Computed values

| Compound | Symmetry | System | Method | Remark | Result |
|---|---|---|---|---|---|
| Fe6RhPt | P4/mmm | - | r2SCAN | - | unscreened plasma frequency 5.51 eV; root-mean-square Fermi velocity 5.31 ×10⁵ m/s; ρ·λ 11.5 ×10⁻¹⁶ Ω m²; ħω_p,min 5.42 eV; plasma frequency along the direction where it is highest 5.68 eV; ρλ product along the best axis 9.39 ×10⁻¹⁶ Ω m² |
| Na₅Pr₄Ge₄O₁₆F | I4̄, tetragonal | - | r2SCAN shifted to the HSE06 gap | - | long-wavelength refractive index 1.76; ion-clamped dielectric constant 3.09; 589 nm refractive index 1.78; static electronic birefringence 0.007; birefringence (λ = 589 nm) 0.007; Vd 47 |
| TmMg₂ | P6₃/mmc, hexagonal | - | r2SCAN | - | unscreened plasma energy of the conduction electrons 3.64 eV; smallest principal Drude plasma energy ħω_p 3.50 eV; ħω of the lowest plasmon 11.67 eV; plasmonic quality factor −ε1/ε2 at 633 nm 0.48; solar absorptance αs (opaque) 31 %; fraction of daylight transmitted by a 10-nm-thick film 36 % |
| Sr₄CrFeO₆ | C2/m, monoclinic | uniaxial [001] strain of +1.6%, laterally clamped | LDA | doubtful: the gap is so narrow that the bands may be crossed or inverted | theoretical band-gap energy 0.02 eV |
| Ti₂CrPt | Fm3̄m, cubic | - | r2SCAN | - | C11 364 GPa; C12 120 GPa; C44 60.8 GPa |
| Cr₁₅Ga | Pm3̄m, cubic | - | r2SCAN | - | E_f -0.01 eV atom⁻¹ |
| ScAu₄In | Cmmm, orthorhombic | - | r2SCAN | - | E_f -0.54 eV atom⁻¹ |
| CsClF | I4/mmm, tetragonal | (110) surface plane, 12.0 Å thick layer | SOGGA | - | theoretical band-gap energy 3.26 eV |